DFT-PBE predicts that stishovite (O2Si) has a unit cell volume of 48.83 Å³ and a number of formula units Z of 2.